Calculated properties

r2SCAN run on FeMnCa2O5 [Pmc21, #26] finished: cell volume V (18 atoms) = 220.5 Å³
r2SCAN+U+rVV10 run on VYI5 [C2/m, #12] finished: cell volume V (28 atoms) = 1064 Å³
PW91 run on ZrPbO3 [P4mm, #99] finished: cell volume V = 74.73 Å³, number of atoms in the cell = 5
SevenNet-l3i5 (machine-learned potential) run on HfZr3Ni7Ge6 [R-3m] finished: cell volume V (hexagonal axes) = 729.7 Å³, number of atoms in the cell = 51